First-principles data

Zn2CdS3 (space group I-4m2) / SCAN / hole mass (harmonic mean over directions) 0.393 m_e
Ni3InSnSe2 (space group R-3m) / DFT-r2SCAN / colour CIELAB (L*) 74 / colour CIELAB (a*) 2 / colour CIELAB (b*) 0.00 / colour CIELAB (C*) 2